## MgHg2Zn2Te5 [Imm2]
DFT (LDA) results
cell volume: 620.4 Å³
number of formula units Z: 2
volume per atom: 31.02 Å³

## NaCu2InI6 [Cm]
r2SCAN+rVV10 results
unit-cell volume: 655.4 Å³
number of formula units Z: 2

## Ag3AuSe2 [R-3c]
PBEsol+D3(BJ) results
unit cell volume (hexagonal axes, 36 atoms): 729.5 Å³
volume per atom: 20.26 Å³

## Ta3Mo5 [P4/mmm]
r2SCAN+D3(BJ)+SOC results
conventional cell volume (8 atoms): 129.3 Å³
volume per atom: 16.17 Å³